Computed values

Compound; Space group; Case; Functional; Remark; Result
Ti4GaSi; P4/mcc; -; r2SCAN; -; "Ga quadrupolar coupling constant CQ (absolute value) 22.8 MHz; position of the highest-frequency peak in the gallium NQR spectrum 11.4 MHz; EFG Vzz (Si) 4.00 ×10²¹ V/m²; EFG asymmetry (Si) 0.00"
Al0.6875In0.3125N/Ga0.5Al0.5N interface on GaN(0001); -; -; HSE06 + spin-orbit coupling; -; "band offset CBM(Al0.5Ga0.5N) − CBM(In0.3125Al0.6875N) 0.803 eV; calculated bandgap of Al0.6875In0.3125N 2.908 eV; calculated bandgap of Ga0.5Al0.5N 4.121 eV"
Cd2MnTe3; P3m1; -; r2SCAN+rVV10; -; E_f -0.52 eV atom⁻¹
V5ZnAl4; P4/mmm; -; r2SCAN; -; density of electronic states at εF 0.66 per eV per atom
Bi6SnSe10 (bismuth tin selenide); R-3m, No. 166; -; r2SCAN+rVV10; -; "Bi c-axis RMS displacement at 298 K 0.131 Å; √⟨u_⊥c²⟩ of Bi at 298 K 0.103 Å; Sn c-axis RMS displacement at 298 K 0.138 Å; √⟨u_⊥c²⟩ of Sn at 298 K 0.111 Å; Se c-axis RMS displacement at 298 K 0.117 Å; √⟨u_⊥c²⟩ of Se at 298 K 0.099 Å"
V-Ni-In compound VNi15In4; P4/mmm, No. 123; -; r2SCAN; -; volume 12.2 A^3/atom
CdSbS2Cl; Pnma, No. 62; Sb-on-Cd antisite defect; HSE06; -; "charge-state transition level (+3/+1) referenced to the VBM 0.43 eV; charge-state transition level (+3/+1) under the CBM 1.98 eV"
Ac3Re2O10; C2/m; -; r2SCAN; -; "mean Ac Bader volume 20.8 Å3; mean Re Bader volume 9.5 Å3; mean O Bader volume 13.2 Å3"
Au3Sn2Si; C2/c; -; r2SCAN; -; N(EF) with SOC 0.36 per eV per atom
SrGaGeH; P3m1, No. 156; 300 K; r2SCAN; -; "cubic anharmonic force as a percentage of the harmonic force at classical thermal displacements 20; four-phonon percentage of the total scattering rate of heat-carrying phonons 9; wave-like tunneling share of κL in percent 1"
W3FeB4; Pmm2; -; r2SCAN; -; "normalized volume derivative of the magnetic moment, (V/M)(dM/dV) 1.48; bulk modulus 321 GPa"
La8P3SeS4; R-3m, No. 166; -; r2SCAN+rVV10; -; volume 26.5 A^3/atom
SrLa2Cu2O6; I4/mmm; -; r2SCAN; has imaginary modes; "minimum phonon frequency (negative if imaginary) -73 1/cm; highest lattice vibrational frequency 656 1/cm; highest long-wavelength LO phonon frequency ωLO 656 1/cm"
YNiGaAl3; Cmcm; -; r2SCAN; -; "second-order elastic constant C44 53.4 GPa; second-order elastic constant C55 86.1 GPa; second-order elastic constant C66 69.1 GPa"
Sr-Ag-Zn-Sn compound Sr2Ag3ZnSn4; P-4m2, No. 115; -; r2SCAN; -; "shear elastic modulus 16.9 GPa; Young's modulus of elasticity 46.1 GPa; Poisson's coefficient ν 0.36; mass density 6.86 g/cm³; bulk modulus 56.3 GPa"
Al2Ge2O7; C2/c; Mg on Al's site; r2SCAN with HSE06 band edges; -; "charge-state transition level (+3/+2) referenced to the VBM 0.66 eV; charge-state transition level (+3/+2) under the CBM 4.96 eV; charge-state transition level (0/-1) referenced to the VBM 1.36 eV; charge-state transition level (0/-1) under the CBM 4.26 eV"
ZnMoO4; P-1; holes; r2SCAN + spin-orbit coupling; The holes are so heavy that they may hop rather than move in bands, which the calculation assumes; "thermopower at 600 K for a doping level of 1e+18 cm⁻³ 780 μV/K; thermopower at 600 K for a doping level of 1e+19 cm⁻³ 582 μV/K; thermopower at 600 K for a doping level of 1e+20 cm⁻³ 384 μV/K; thermopower at 600 K for a doping level of 1e+21 cm⁻³ 185 μV/K"
Er-Cu-Al compound Er6Cu16Al7; Fm-3m, No. 225; -; r2SCAN; -; "Fermi-level DOS projected onto Er 5d orbitals (per eV per Er atom) 0.91; Fermi-level DOS projected onto Cu 3d orbitals (per eV per Cu atom) 0.11; Fermi-level DOS projected onto Al 3p orbitals (per eV per Al atom) 0.48"
SrPtBr6; R-3m; -; HSE06+D3; -; calculated band gap Eg 2.11 eV
VHTe2; R3m, No. 160; -; r2SCAN+rVV10; -; "EFG Vzz (V) -1.68 ×10²¹ V/m²; EFG asymmetry (V) 0.00; V quadrupolar coupling constant CQ (absolute value) 2.11 MHz; position of the highest-frequency peak in the vanadium NQR spectrum 0.452 MHz; EFG Vzz (H) -0.40 ×10²¹ V/m²; EFG asymmetry (H) 0.00"
Nb12Sn3Sb (niobium tin antimonide); Pmmm, No. 47; -; r2SCAN; -; "interband part of Im ε(ω) at a photon energy of 3 eV 22; interband part of Im ε(ω) at a photon energy of 5 eV 9.0"
C13H8CuN7S; P2_1/m, No. 11; -; r2SCAN+rVV10; -; "EFG Vzz (Cu) -4.15 ×10²¹ V/m²; EFG asymmetry (Cu) 0.62; Cu quadrupolar coupling constant CQ (absolute value) 22.1 MHz; position of the highest-frequency peak in the copper NQR spectrum 11.7 MHz; EFG Vzz (S) 21.5 ×10²¹ V/m²; EFG asymmetry (S) 0.21"
RbLiThTe3 (rubidium lithium thorium telluride); Cmcm, No. 63; -; r2SCAN+rVV10; -; "effective electron mass in the a direction 0.40 m₀; me* along b 1.1 m₀; effective mass of electrons along the crystallographic c axis 1.7 m₀"
Cs2RuCl5Br; I4mm, No. 107; +1.5% uniaxial deformation along [100]; PBEsol; -; net magnetization 0.22 μB/atom